With DFT-HSE06, we obtain for Ga2PAs in P3m1 (+1.12% shear strain between [11-20] and [1-100]) a ⟨dNN⟩ of 2.396 angstrom, a shortest P–X distance (X in the first shell) of 2.376 angstrom and a maximum first-shell bond length around phosphorus of 2.401 angstrom.